{"compound": "orthorhombic Cs1 O3 V1", "space_group": "Pbcm", "experiment": "bulk modulus = 62.9 GPa (single crystal, linear P-V fit, diamond-anvil single-crystal XRD)", "method": "r²SCAN+U", "B0 [GPa]": 25}
{"compound": "LiMnCr2F8", "space_group": "Cmm2", "method": "r²SCAN+U", "hole mass parallel to the c-axis [m_0]": 15}